[r2SCAN] tetragonal Y-Nb-Ga compound YNb2Ga4 (I4/mmm, #139): interband ε2 (3 eV) = 19, interband ε2 (5 eV) = 12
[r2SCAN+rVV10] monoclinic yttrium gallium selenide (Y5GaSe5) (C2/m, #12): interband ε2 (3 eV) = 6.1, interband ε2 (5 eV) = 6.2
[r2SCAN] CaYPd4Al2 (P-6m2): interband ε2 (0.5 eV) = 111, interband ε2 (0.75 eV) = 41, interband ε2 (1 eV) = 16, interband ε2 (1.25 eV) = 9.9, interband ε2 (1.5 eV) = 7.7, interband ε2 (2 eV) = 7.1
[r2SCAN] orthorhombic Mn-Ag-Zn compound MnAg2Zn4 (Cmmm, #65): interband ε2 (0.5 eV) = 71, interband ε2 (0.75 eV) = 45, interband ε2 (1 eV) = 31, interband ε2 (1.25 eV) = 23, interband ε2 (1.5 eV) = 20, interband ε2 (2 eV) = 21
[r2SCAN] tetragonal Ta-V-Ir compound Ta5VIr2 (P-4m2, #115): interband ε2 (0.5 eV) = 95, interband ε2 (0.75 eV) = 64, interband ε2 (1 eV) = 58, interband ε2 (1.25 eV) = 37, interband ε2 (1.5 eV) = 40, interband ε2 (2 eV) = 39
[r2SCAN+rVV10] EuTe (Pm-3m): interband ε2 (0.5 eV) = 10, interband ε2 (0.75 eV) = 6.5, interband ε2 (1 eV) = 5.4, interband ε2 (1.25 eV) = 3.3, interband ε2 (1.5 eV) = 1.8, interband ε2 (2 eV) = 3.3
[r2SCAN] monoclinic barium copper silicide (Ba3Cu2Si4) (C2/m, #12): interband ε2 (0.5 eV) = 21, interband ε2 (0.75 eV) = 25, interband ε2 (1 eV) = 15, interband ε2 (1.25 eV) = 15, interband ε2 (1.5 eV) = 12, interband ε2 (2 eV) = 7.0
[r2SCAN] CaMg2Zn (Cmcm): interband ε2 (0.5 eV) = 60, interband ε2 (0.75 eV) = 49, interband ε2 (1 eV) = 27, interband ε2 (1.25 eV) = 29, interband ε2 (1.5 eV) = 25, interband ε2 (2 eV) = 19
[r2SCAN] Mg5Au6Ga (Immm): interband ε2 (3 eV) = 3.7, interband ε2 (5 eV) = 2.9
[r2SCAN] trigonal Ag-In-Ga compound Ag4In2Ga (P3m1, #156): interband ε2 (3 eV) = 6.0, interband ε2 (5 eV) = 2.9
[r2SCAN] Ca2PdIn3 (P63/mmc): interband ε2 (0.5 eV) = 45, interband ε2 (0.75 eV) = 48, interband ε2 (1 eV) = 40, interband ε2 (1.25 eV) = 40, interband ε2 (1.5 eV) = 28, interband ε2 (2 eV) = 13
[r2SCAN] hexagonal calcium copper indium germanide (Ca3CuIn3Ge2) (P-62m, #189): interband ε2 (3 eV) = 14, interband ε2 (5 eV) = 5.0
[r2SCAN] cubic Hf-Zr-Mo compound HfZrMo4 (F-43m, #216): interband ε2 (0.5 eV) = 26, interband ε2 (0.75 eV) = 24, interband ε2 (1 eV) = 41, interband ε2 (1.25 eV) = 44, interband ε2 (1.5 eV) = 48, interband ε2 (2 eV) = 41
[r2SCAN] tetragonal Cu-Sn compound Cu8Sn (I4/mmm, #139): interband ε2 (0.5 eV) = 102, interband ε2 (0.75 eV) = 47, interband ε2 (1 eV) = 19, interband ε2 (1.25 eV) = 9.1, interband ε2 (1.5 eV) = 5.2, interband ε2 (2 eV) = 4.9
[r2SCAN+rVV10] La3YSb2 (Immm): interband ε2 (0.5 eV) = 32, interband ε2 (0.75 eV) = 30, interband ε2 (1 eV) = 23, interband ε2 (1.25 eV) = 20, interband ε2 (1.5 eV) = 14, interband ε2 (2 eV) = 11
[r2SCAN] Ba2Ni4InSn (P-3m1): interband ε2 (3 eV) = 6.0, interband ε2 (5 eV) = 4.3
[r2SCAN] orthorhombic Y-Rh-Ir-In compound Y2RhIrIn4 (Amm2, #38): interband ε2 (0.5 eV) = 45, interband ε2 (0.75 eV) = 33, interband ε2 (1 eV) = 27, interband ε2 (1.25 eV) = 21, interband ε2 (1.5 eV) = 20, interband ε2 (2 eV) = 16
[r2SCAN] orthorhombic Mg-Rh-Au compound Mg6Rh5Au (Cmmm, #65): interband ε2 (0.5 eV) = 59, interband ε2 (0.75 eV) = 31, interband ε2 (1 eV) = 23, interband ε2 (1.25 eV) = 20, interband ε2 (1.5 eV) = 19, interband ε2 (2 eV) = 15
[r2SCAN] cubic scandium mercury oxide (Sc3HgO) (Pm-3m, #221): interband ε2 (3 eV) = 6.2, interband ε2 (5 eV) = 15
[r2SCAN] cubic Dy-Cu-Ag compound DyCu4Ag (F-43m, #216): interband ε2 (0.5 eV) = 163, interband ε2 (0.75 eV) = 54, interband ε2 (1 eV) = 21, interband ε2 (1.25 eV) = 9.4, interband ε2 (1.5 eV) = 11, interband ε2 (2 eV) = 22
[r2SCAN] orthorhombic Sr-Pd-Ag compound SrPd5Ag7 (Imm2, #44): interband ε2 (3 eV) = 9.5, interband ε2 (5 eV) = 4.1
[r2SCAN] tetragonal Y-Cu-Ga compound Y2CuGa2 (P4/mbm, #127): interband ε2 (3 eV) = 9.9, interband ε2 (5 eV) = 8.3
[r2SCAN] hexagonal palladium beryllium antimonide (Pd6BeSb2) (P-62m, #189): interband ε2 (3 eV) = 14, interband ε2 (5 eV) = 7.2
[r2SCAN] tetragonal Hf-Ni-Ru compound Hf2NiRu (P4/mmm, #123): interband ε2 (3 eV) = 13, interband ε2 (5 eV) = 15
[r2SCAN] monoclinic Ni-Pd-Sn compound NiPd2Sn4 (C2/m, #12): interband ε2 (3 eV) = 15, interband ε2 (5 eV) = 6.3
[r2SCAN] La2Pd3AlGe4 (P-4m2): interband ε2 (0.5 eV) = 64, interband ε2 (0.75 eV) = 30, interband ε2 (1 eV) = 21, interband ε2 (1.25 eV) = 18, interband ε2 (1.5 eV) = 16, interband ε2 (2 eV) = 15
[r2SCAN] thiospinel CuIr2S4 (Fd-3m): interband ε2 (3 eV) = 13, interband ε2 (5 eV) = 6.1
[r2SCAN] cubic Fe-Ir compound FeIr (Pm-3m, #221): interband ε2 (0.5 eV) = 22, interband ε2 (0.75 eV) = 20, interband ε2 (1 eV) = 34, interband ε2 (1.25 eV) = 64, interband ε2 (1.5 eV) = 61, interband ε2 (2 eV) = 47
[r2SCAN] Heusler AlCrFe2: interband ε2 (0.5 eV) = 67, interband ε2 (0.75 eV) = 53, interband ε2 (1 eV) = 34, interband ε2 (1.25 eV) = 32, interband ε2 (1.5 eV) = 30, interband ε2 (2 eV) = 26
[r2SCAN] tetragonal Ca-Mg-Au compound CaMgAu (P4/nmm, #129): interband ε2 (0.5 eV) = 60, interband ε2 (0.75 eV) = 22, interband ε2 (1 eV) = 21, interband ε2 (1.25 eV) = 23, interband ε2 (1.5 eV) = 16, interband ε2 (2 eV) = 13
[r2SCAN] rhombohedral Fe-Rh compound Fe4Rh (R-3m, #166): interband ε2 (0.5 eV) = 45, interband ε2 (0.75 eV) = 38, interband ε2 (1 eV) = 35, interband ε2 (1.25 eV) = 28, interband ε2 (1.5 eV) = 27, interband ε2 (2 eV) = 21
[r2SCAN] rhombohedral Sr-Rh-Pt compound Sr2RhPt3 (R-3m, #166): interband ε2 (3 eV) = 8.6, interband ε2 (5 eV) = 6.4